1. a-La–Hf–O–N (36.8 at.% La, 3.6 at.% Hf, 53.6 at.% O and 6 at.% N): r2SCAN with HSE06's shift (remark: a learned potential made the glass) calculated Tauc gap 3.27 eV, refractive index at 633 nm 2.156
2. tetragonal NiF<sub>2</sub>(100) on top of TiO<sub>2</sub>(101) (I4<sub>1</sub>/amd): r2SCAN+rVV10 with HSE06 band edges valence offset (film less substrate) -0.33 eV, conduction offset (film less substrate) 2.06 eV